Simulation summary

LuVO3 (space group Pnma); r2SCAN+U; ⟨μ_spin(V)⟩ including induced moments 2 μ_B
CrIrAl2 (space group Fm-3m), 193Ir Mössbauer spectrum; DFT (r2SCAN); Ir isomer shift relative to Ir metal 0.10 mm/s; electric quadrupole splitting at the iridium nucleus 0.00 mm/s